DFT results

Within r2SCAN+rVV10 shifted to the HSE06 gap, Cs₂Sc₂ZrTe₆ (C2/m, no. 12) is found to have a refractive index at long wavelengths of 2.82, an electronic permittivity of 7.97, a refractive index at 589 nm of 3.36, a birefringence at long wavelengths of 0.435, a birefringence at 589 nm of 0.614 and an onset of direct absorption at 1 per μm of 1.58 eV.
Nb₂Mn₃Rh (P6₃/mmc, no. 194) was studied in r2SCAN, where its magnetic moment equals 0.00 μB/atom.